CaFe3N3 (P2_1/m); r2SCAN meta-GGA; field gradient Vzz (Ca) -1.60 ×10²¹ V/m²; field gradient's asymmetry (Ca) 0.24; quadrupole coupling size (Ca) 1.58 MHz; highest NQR line (Ca) 0.337 MHz
BiSbS3 (C2/m); r²SCAN+rVV10; field gradient Vzz (Bi) 17.5 ×10²¹ V/m²; field gradient's asymmetry (Bi) 0.34; quadrupole coupling size (Bi) 179 MHz; highest NQR line (Bi) 29.5 MHz; field gradient Vzz (Sb) -15.5 ×10²¹ V/m²; field gradient's asymmetry (Sb) 0.16
Ag2GeTe4 (I-42m); r²SCAN+rVV10; field gradient Vzz (Te) 34.9 ×10²¹ V/m²; field gradient's asymmetry (Te) 0.49
NaAgSrI4 (Imma); r²SCAN+rVV10; field gradient Vzz (Na) 0.23 ×10²¹ V/m²; field gradient's asymmetry (Na) 0.43; quadrupole coupling size (Na) 0.590 MHz; highest NQR line (Na) 0.304 MHz; field gradient Vzz (Ag) -4.02 ×10²¹ V/m²; field gradient's asymmetry (Ag) 0.44